formula  space group  functional  result
Ta2TiC3  P-3m1, no. 164  DFT-PBEsol  energy of formation -0.80 eV per atom
NaLi3Cl4  Pm-3m, no. 221  PBE0@PBE  theoretical band gap 8.04 eV